| compound | space group | functional | highest vibration at Γ, without the longitudinal shift, in HSE06 [cm⁻¹] | strength of the strongest infrared line in HSE06 [km/mol per formula unit] | strength per volume of all the infrared lines in HSE06 [km/mol per Å³] | share of the strongest infrared line in the strength of all, in HSE06 [%] | frequency of the strongest infrared line in HSE06 [cm⁻¹] |
|---|---|---|---|---|---|---|---|
| LiCuO | No. 139 | HSE06 | 627 | 499 | 31.22 | 47 | 579 |
| Ag2In2Te3Se | C2 | HSE06 | 195 | 217 | 3.78 | 22 | 195 |
| inverse trirutile Mn2TeO6 | No. 136 | HSE06 | 783 | 2849 | 74.04 | 39 | 490 |